Calculated properties

Compound & Space group & Theory & Result \\
\hline
O5 Ti1 W1 & Pmn2$_1$ & PBEsol & cell volume V 183.4 Å³; number of formula units Z 2; volume per atom 13.10 Å³ \\
Cs6 Ga1 Sb4 Tl1 & Cm & r2SCAN & cell volume V (Z = 2) 1220 Å³ \\